First-principles data

rhombohedral VW4 (space group R-3m, no. 166), (10-10) face; r²SCAN; work function 4.2 eV
hexagonal Hf2Mn3Si (space group P6_3/mmc, no. 194), (11-20) face; r²SCAN; work function 3.9 eV